DFT results

| Compound | Space group | Functional | Remark | Result |
|---|---|---|---|---|
| Al<sub>16</sub>Ir<sub>2</sub>TiHf<sub>3</sub> | I4mm | DFT-r2SCAN | - | volume of the unit cell 730.7 Å³; number of formula units Z 2 |
| Os<sub>2</sub>K<sub>3</sub>P<sub>3</sub> | P2<sub>1</sub>/m | DFT-r2SCAN | - | volume of the unit cell (Z = 2) 380.0 Å³ |
| Ti2W2N3 | I4/mmm | PET-OMat-S (machine-learned potential) | - | cell volume (Z = 2) 150.9 Å³ |
| GaP | P63/mmc | DFT-PBE | - | unit cell volume 69.38 Å³; number of atoms in the cell 4 |
| Ba<sub>2</sub>FeTaO<sub>6</sub> (barium iron tantalate) | P4/mmm | DFT-PBEsol | - | unit cell volume 132.6 Å³; number of formula units Z 1 |
| Al<sub>2</sub>CaSi<sub>2</sub> | P-3m1 | r2SCAN+rVV10 | - | unit cell volume (Z = 1) 104.4 Å³ |
| MgSrO<sub>2</sub> | P4/nmm | DFT (LDA) | - | conventional cell volume 105.5 Å³; number of atoms in the cell 8; volume per atom 13.19 Å³ |
| KLi2VSe4 | I-42m | DFT-PBEsol | - | volume of the conventional unit cell (Z = 2) 398.6 Å³; volume per atom 24.91 Å³ |
| BiYb<sub>2</sub>Te | R-3m | DFT-PBEsol | doubtful | volume of the unit cell (hexagonal axes, Z = 3) 361.3 Å³; volume per atom 30.10 Å³ |
| SnAuNi<sub>2</sub> | I4/mmm | PET-OMat-S (machine-learned potential) | - | unit cell volume 237.5 Å³; number of formula units Z 4 |
| LiF (lithium fluoride) | R3m | DFT-r2SCAN | - | unit cell volume (hexagonal axes) 334.7 Å³; number of atoms in the cell 42; volume per atom 7.970 Å³ |
| CsSi (cesium monosilicide) | I4<sub>1</sub>/acd | DFT-PBEsol | - | unit cell volume (Z = 32) 2283 Å³; volume per atom 35.67 Å³ |
| CdCu<sub>4</sub>Yb | F-43m | DFT-r2SCAN | - | cell volume 362.4 Å³; number of atoms in the cell 24 |
| AlGaCu<sub>2</sub>Se<sub>4</sub> | Ama2 | DFT-PBEsol | - | volume of the conventional unit cell 688.8 Å³; number of atoms in the cell 32; volume per atom 21.52 Å³ |
| In<sub>8</sub>PAs<sub>7</sub> | I-42m | DFT-PBEsol | - | volume of the unit cell 892.2 Å³; number of formula units Z 2 |
| Pt<sub>2</sub>Fe | I4<sub>1</sub>/amd | PET-OMat-S (machine-learned potential) | - | cell volume 350.4 Å³; number of formula units Z 8 |
| V<sub>2</sub>MnAs<sub>2</sub>O<sub>10</sub> | Fdd2 | PBE+U | - | cell volume V 1463 Å³; number of formula units Z 8 |
| Sr<sub>8</sub>S<sub>2</sub>Te<sub>5</sub>Se | Immm | DFT-r2SCAN | - | cell volume V 1102 Å³; number of atoms in the cell 32 |
| Cu2Ag2Sn | P21/m | r2SCAN+rVV10 | - | volume of the conventional unit cell 157.5 Å³; number of formula units Z 2 |
| In<sub>2</sub>B<sub>4</sub>As<sub>3</sub>Bi<sub>3</sub> | P3m1 | DFT-HSE06 | - | unit cell volume 260.8 Å³; number of formula units Z 1; volume per atom 21.73 Å³ |
| Pt<sub>2</sub>MoSi<sub>3</sub> | Pmc2<sub>1</sub> | DFT-PBEsol | - | volume of the conventional unit cell (12 atoms) 174.5 Å³; volume per atom 14.54 Å³ |
| Al<sub>3</sub>GaSb<sub>4</sub> | P-4m2 | PET-OMAD-S (machine-learned potential) | - | unit-cell volume 231.9 Å³; number of formula units Z 1; volume per atom 28.99 Å³ |
| Zn<sub>3</sub>LaSi | I4mm | DFT-r2SCAN | - | unit-cell volume 187.5 Å³; number of atoms in the cell 10; volume per atom 18.75 Å³ |
| ZrTe<sub>2</sub> (zirconium ditelluride) | P6<sub>3</sub>mc | r2SCAN+D3(BJ) | - | cell volume V 189.0 Å³; number of atoms in the cell 6; volume per atom 31.50 Å³ |
| GeBiSbTe4 | No. 160 | rev-vdW-DF2 | - | volume of the unit cell (hexagonal axes) 667.2 Å³; number of formula units Z 3 |
| α-quartz germania | - | DFT-r2SCAN | - | volume of the conventional unit cell 122.3 Å³; number of formula units Z 3; volume per atom 13.59 Å³ |
| zinc-blende magnesium sulphide | - | DFT-r2SCAN | - | unit cell volume (8 atoms) 180.7 Å³; volume per atom 22.58 Å³ |
| Ga<sub>3</sub>WN<sub>20</sub>O<sub>56</sub> | P1 | DFT-r2SCAN | - | unit cell volume 1067 Å³; number of formula units Z 1; volume per atom 13.34 Å³ |
| Mg<sub>5</sub>Si | P4/nmm | DFT-r2SCAN | - | volume of the unit cell (Z = 12) 1584 Å³; volume per atom 22.00 Å³ |
| V<sub>2</sub>BaF<sub>12</sub> | Fd-3 | r2SCAN0 | - | cell volume V 4229 Å³; number of atoms in the cell 120 |
| SiBr<sub>3</sub> (hexabromodisilane) | R-3 | r2SCAN+D3(BJ) | doubtful: two programs disagree under rev-vdW-DF2 | unit cell volume (hexagonal axes, Z = 6) 803.2 Å³ |
| NiPdGeSi | Pm | DFT-r2SCAN | - | conventional cell volume (Z = 4) 224.8 Å³ |